Simulation summary

Crystal & Space group & Method & ρλ along the worst axis [×10⁻¹⁶ Ω m²] \\
\hline
monoclinic CuLi3P3 & C2/m & DFT (r2SCAN) & 83.6 \\